First-principles data

We ran r²SCAN on tetragonal Ir$_{2}$Rh$_{5}$Mn (space group I4/mmm) and found that its plasma energy ħω_p is 5.52 eV, its rms electron group velocity at E$_{F}$ is 4.28 ×10⁵ m/s, its ρ$_{0}$ × λ is 7.50 ×10⁻¹⁶ Ω m², its minimum plasma energy ħω_p is 4.51 eV, its largest principal plasma frequency is 5.97 eV and its electrical resistivity times electron mean free path (ρ·λ) for transport along the best axis is 6.59 ×10⁻¹⁶ Ω m².